DFT results

Q: What does DFT (PBEsol) give for the (110) facet of tetragonal Fe₃Co₂Al (No. 123) (7.9 Å film)?
A: The E_surf is 2.42 J m-2.

Q: What does DFT (r2SCAN) give for tetragonal RbNa₃O₂ (No. 129)?
A: The ρ is 3.27 g/cc, the energy above the lowest-energy combination of other phases is 4 meV atom⁻¹ and the crystal binding energy relative to isolated atoms is 2.89 eV per atom.

Task: estimate the PBEsol+U+V (U and V by linear response) result for tetragonal FeCr₂O₄ (element: Fe).
Answer: maximum atomic moment m_max within PBEsol+U+V 3.31 μB

Task: estimate the DFT (PBEsol) result for K3AgBr4 (Pm-3m).
Answer: ρ 3.608 g/cc, nearest-neighbor distance averaged over all atoms 3.153 Å, a-axis lattice constant 6.306 Å, mean bond length at the Ag site for 6-fold coordination 3.153 Å and mean bond length at the K site for 6-fold coordination 3.153 Å

Task: estimate the PBEsol+D3 result for trigonal GaBP₂ (No. 156) (+2% biaxial strain in the (0001) plane).
Answer: V/N 16.2 Å³/atom

Task: estimate the r²SCAN, at 300 K with vibrations result for monoclinic Ga₃Al₂SiSb₄ (No. 5).
Answer: vibrationally corrected r²SCAN volume at room temperature 27.80 Å³/atom

Q: What does r²SCAN+rVV10 give for tetragonal ThPaBi (No. 139) (remark: the magnetic order is undecided)?
A: The net magnetic moment μ is 0.23 Bohr magnetons per atom.

Task: estimate the r²SCAN+rVV10 result for AuOBr (P21/c).
Answer: ρ 8.04 g/cc, energy above the lowest-energy combination of other phases 34 meV atom⁻¹ and crystal binding energy relative to isolated atoms 2.85 eV per atom